Calculated properties

When CaSe(100) with a La₂O₂S(0001) overlayer is calculated with r²SCAN+rVV10, the work of separation is 0.707 J/m², the shortest distance across is 2.26 Å and the interface dipole is -0.722 eV. We ran r²SCAN+rVV10 on I4mm BaSrTi2O6(100) [perovskite (110)] on Cc BiScO3(010) and found that its work of separation is 2.02 J/m² and its shortest distance across is 1.90 Å. When rhombohedral BaTiO₃(11-20) with a Sr₃Sn₂O₇(100) overlayer is calculated with r²SCAN+rVV10, the work of separation is 0.70 J/m², the shortest distance across is 2.42 Å and the interface dipole is -0.69 eV. We ran r²SCAN+rVV10 on P63/mmc BaAgP(10-12) on I-42m Cu2HgSiTe4(110), fit 2 and found that its work of separation is 1.11 J/m², its shortest distance across is 2.20 Å and its interface dipole is -2.03 eV. We ran r²SCAN+rVV10 on AuSn(10-11) with a Pt₂Si(112) overlayer, coincidence cell 2 and found that its work of separation is 1.95 J/m², its shortest distance across is 2.42 Å and its contact potential is 0.689 eV. We ran r²SCAN+rVV10 on I4/mmm Pt2Si(101) on Pnma Co2Si(001) and found that its work of separation is 3.37 J/m², its shortest distance across is 2.31 Å and its contact potential is 0.289 eV. We ran r²SCAN+rVV10 on MoO₃(100) with a FePt(001) overlayer (remark: this method failed a lab check: work of separation) and found that its work of separation is 2.05 J/m². We ran r²SCAN+rVV10 on P-31m Ta2N(10-10) on Ia-3 Lu2O3(100) (remark: this method failed a lab check: work of separation) and found that its work of separation is 1.88 J/m². When 1T'-MoTe₂(001) with a PtGe₂(010) overlayer is calculated with r²SCAN+rVV10, the work of separation is 0.62 J/m², the shortest distance across is 2.68 Å and the contact potential is -0.06 eV. We ran r²SCAN+rVV10 on CdZnTe₂(001) [zincblende (100)] with a Te₂SO₇(010) overlayer and found that its work of separation is 0.18 J/m², its shortest distance across is 2.68 Å and its interface dipole is -0.38 eV. When CaMg₂Sb₂(0001) with a Sc₅Si₃(0001) overlayer is calculated with r²SCAN+rVV10 (remark: this method failed a lab check: work of separation), the work of separation is 2.20 J/m². When Fm-3m Pt(111) on Pm-3m HfIr3(111) is calculated with r²SCAN+rVV10, the work of separation is 5.24 J/m², the shortest distance across is 2.72 Å and the contact potential is 0.942 eV. We ran r²SCAN+rVV10 on Rb₂S₃(100) with a RbI(100) overlayer and found that its work of separation is 0.192 J/m², its shortest distance across is 3.12 Å and its interface dipole is -0.753 eV. We ran r²SCAN+rVV10 on Fm-3m SrF2(110) on Pn-3m Cu2O(110) and found that its work of separation is 0.926 J/m², its shortest distance across is 1.86 Å and its interface dipole is -1.89 eV. We ran r²SCAN+rVV10 on TiC(100) with an ErMg(100) overlayer and found that its work of separation is 2.36 J/m², its shortest distance across is 2.35 Å and its contact potential is -1.54 eV. When Co₂AlSi₂(0001) with a Cu₃Al(100) overlayer is calculated with r²SCAN+rVV10, the work of separation is 2.75 J/m², the shortest distance across is 2.20 Å and the contact potential is -0.16 eV. We ran r²SCAN+rVV10 on the Zr(0001)/YOF(0001) interface (remark: this method failed a lab check: a work of adhesion's change between two substrates) and found that its work of separation is 0.800 J/m², its work of adhesion (at most twice the metal's surface energy) is 0.804 J/m² and its contact angle is 126 degrees. We ran r²SCAN+rVV10 on La₂O₂S(0001) with a Pd₃S(001) overlayer (remark: this method failed a lab check: work of separation) and found that its work of separation is 1.30 J/m². We ran r²SCAN+rVV10 on AgInS₂(110) with an InP(110) overlayer, coincidence cell 2 and found that its work of separation is 1.38 J/m², its shortest distance across is 2.41 Å and its interface dipole is -0.37 eV. We ran r²SCAN+rVV10 on Fm-3m CsF(100) on P3121 BaZnO2(01-12) and found that its work of separation is 0.550 J/m², its shortest distance across is 2.17 Å and its interface dipole is -1.83 eV. When HgCdTe₂(100) [zincblende (110)] with an InP(110) overlayer is calculated with r²SCAN+rVV10, the work of separation is 0.51 J/m², the shortest distance across is 2.49 Å and the interface dipole is 0.28 eV. When hexagonal GaN(11-20) with a Ta₃N₅(110) overlayer is calculated with r²SCAN+rVV10, the work of separation is 1.66 J/m², the shortest distance across is 1.93 Å and the interface dipole is -0.50 eV. When RbLaO₂(10-14) with a Ti₃B₄(001) overlayer, coincidence cell 2 is calculated with r²SCAN+rVV10 (remark: this method failed a lab check: work of separation), the work of separation is 0.912 J/m². When P-6m2 MoP(0001) on Cmcm KCuO2(110) is calculated with r²SCAN+rVV10 (remark: this method failed a lab check: work of separation), the work of separation is 3.81 J/m².